DFT results

Mo2Fe2NiSi4 (P3m1)
functional: GGA-PBEsol
unit cell volume (Z = 1): 122.3 Å³

Mg5ZnO6 (magnesium zinc oxide) (C2/m)
functional: GGA-PBE
unit-cell volume (Z = 2): 232.4 Å³

HfPdAgAl (F-43m)
functional: r²SCAN
conventional cell volume: 270.5 Å³
number of atoms in the cell: 16

Ba-Mg compound Ba5Mg (P4/mmm)
functional: r2SCAN+SOC
conventional cell volume: 353.5 Å³
number of atoms in the cell: 6
volume per atom: 58.92 Å³

GaMgSe2Te2Tl (C2)
functional: r²SCAN
unit-cell volume: 434.6 Å³
number of formula units Z: 2

BeHgMg2Se4 (beryllium mercury magnesium selenide) (R3m)
functional: GGA-PBEsol
unit cell volume (hexagonal axes): 584.2 Å³
number of atoms in the cell: 24

CuYO2 (copper yttrium oxide) (C2/m)
functional: r²SCAN
cell volume V (8 atoms): 122.8 Å³

spinel CdAl2O4 (Fd-3m)
functional: r²SCAN
volume of the unit cell (Z = 8): 586.3 Å³